Simulation summary

At the the study of a defect (r2SCAN, against HSE06's band edges) level, the point defect Ca(La) in Ir2La2BaH12Te in C2/m shows a defect's formation energy in mid-gap, under the growth that favours it of 1.17 eV. According to the study of a defect (r2SCAN, against HSE06's band edges), the point defect S(i) in Al7BN8 in Cm has a defect's formation energy in mid-gap, under the growth that favours it of 4.22 eV and an interstitial's formation energy in mid-gap, from its element of 3.63 eV.